Fe–W–B metallic glass (78 at.% Fe, 10 at.% W and 12 at.% B)
functional: DFT (r2SCAN)
remark: a learned potential made the glass; this method failed its lab check
phonon contribution to the thermal conductivity at 300 K: 0.76 W/mK

Co–W–Ta–B metallic glass (58 at.% Co, 9 at.% W, 5 at.% Ta and 28 at.% B)
functional: DFT (r2SCAN)
remark: a learned potential made the glass; this method failed its lab check
phonon contribution to the thermal conductivity at 300 K: 0.65 W/mK

Fe–Zr–Si–B metallic glass (76 at.% Fe, 2 at.% Zr, 13 at.% Si and 9 at.% B)
functional: DFT (r2SCAN)
remark: a learned potential made the glass; this method failed its lab check
phonon contribution to the thermal conductivity at 300 K: 0.88 W/mK

amorphous Co84B16
functional: DFT (r2SCAN)
remark: a learned potential made the glass; this method failed its lab check
phonon contribution to the thermal conductivity at 300 K: 0.96 W/mK